{"compound": "Tl2NpCl4F2", "space_group": "C2/m, No. 12", "method": "r2SCAN+rVV10", "local magnetic moment on Np [Bohr magnetons]": 2.50}
{"compound": "CaThN2", "space_group": "I41/amd, No. 141", "method": "r2SCAN shifted to the HSE06 gap+SOC", "refractive index in the long-wavelength limit": 2.55, "ε_∞": 6.49, "optical constant n at 589 nm": 2.80, "zero-frequency electronic birefringence Δn(0)": 0.010, "birefringence at 589 nm": 0.029, "threshold energy for direct absorption of 1 per micrometer [eV]": 2.24}